We ran r2SCAN with HSE06 band edges on a carbon vacancy defect in LiC2O2 (C2/m) (4i site, fractional coordinates 0.36, 0, 0.33, growth regime where this defect forms most readily) (remark: further charges may be stable) and found that its defect formation energy with E_F halfway between the VBM and CBM is 0.92 eV. When an aluminum vacancy defect in AgCd2AlTe4 (silver cadmium aluminum telluride) (I-42m) (under the most favorable growth conditions for the defect) is calculated with r2SCAN+rVV10 with HSE06 band edges, the defect formation energy with E_F halfway between the VBM and CBM is 1.56 eV.